palladium copper germanide (Pd2CuGe4) [R-3m, No. 166] by r²SCAN -> Cu quadrupolar coupling magnitude 21.5 MHz, highest NQR transition frequency for Cu 10.8 MHz
HfNbS2Te2 [P3m1, No. 156] by rVV10 -> formation energy -0.9 eV/atom
SrCaLaTaO6 [Cm, No. 8] by SevenNet-0 (machine-learned potential) -> VRH shear modulus G 43.84 GPa, Young's modulus (Voigt–Reuss–Hill average) 117.4 GPa, ν_VRH 0.339, polycrystalline longitudinal sound velocity 5.471 km/s, transverse sound velocity v_t of the polycrystalline aggregate 2.702 km/s, Debye temperature Θ_D from the average sound velocity 365.9 K
Cr2Am(P2O7)2 [P-1] by HSE -> calculated smallest valence-to-conduction band separation at the same k-point 1.81 eV
lanthanum manganese carbide (La11Mn3C18) [R-3, No. 148] by r²SCAN -> bulk modulus 106 GPa
lithium palladium telluride (Li3Pd4Te) [Im-3m, No. 229] by r2SCAN+rVV10 -> cell volume per atom 15 Å³ per atom
KPbGeBr5 [C2/c, No. 15] by r2SCAN+rVV10 -> EFG V_zz (K) 1.37 ×10²¹ V/m², asymmetry parameter η of the K EFG tensor 0.30, K quadrupolar coupling magnitude 2.00 MHz, highest NQR transition frequency for K 1.01 MHz, EFG V_zz (Pb) 19.2 ×10²¹ V/m², asymmetry parameter η of the Pb EFG tensor 0.36
CdCl2-type CoCl2 [R-3m, No. 166] by LDA (remark: in its own antiferromagnetic order) -> net magnetization 0.0 Bohr magnetons per atom
C16H11N5S2 [P-1, No. 2] by r2SCAN+rVV10 -> ΔE_hull 253 meV per atom, atomization energy per atom 5.19 eV/atom, mass density 1.58 g/cm^3
intermetallic TiAgAl2 [P4mm, No. 99] by GGA-PBEsol -> cell volume per atom 16 Å³ per atom
RbCuPaS3 [Cmcm] by r2SCAN+rVV10 -> number of 4p electrons per rubidium atom in filled states 6.0, normalized first moment of the occupied Rb 4p projected density of states about the VBM -11.97 eV, number of 3d electrons per copper atom in filled states 9.7, normalized first moment of the occupied Cu 3d projected density of states about the VBM -3.10 eV, number of 6d electrons per protactinium atom in filled states 2.5, number of 5f electrons per protactinium atom in filled states 1.9
Nb2Ag [Fmmm] by HSE -> min. optical phonon freq. at Γ (imag. as negative) 71.21 cm⁻¹
Mn2CoGe [Imm2], at 600 K by r²SCAN -> median mean free path of heat-carrying phonons 3.4 nm, median heat-carrier speed 2.7 km/s, median relaxation time τ of the heat carriers 1.2 ps
ordered Mg0.5Hg0.25Zn0.25S [I-42m, No. 121] by r²SCAN -> shear elastic modulus 22 GPa, modulus of elasticity in tension 59 GPa
Tl2MgVCl6 [P21/c] by r2SCAN+U -> mean Bader basin volume V_Bader of Tl 30.0 Å3, mean Bader basin volume V_Bader of Mg 5.5 Å3, mean Bader basin volume V_Bader of V 11.4 Å3, mean Bader basin volume V_Bader of Cl 28.1 Å3
NaCa2Si3O8(OH) [P-1, No. 2], silicon self-interstitial by HSE -> trap level E_t − E_v (+2/+4) 3.04 eV, trap depth E_c − E_t (+2/+4) 3.72 eV, trap level E_t − E_v (+1/+2) 4.65 eV, trap depth E_c − E_t (+1/+2) 2.11 eV, trap level E_t − E_v (0/+1) 4.68 eV, trap depth E_c − E_t (0/+1) 2.08 eV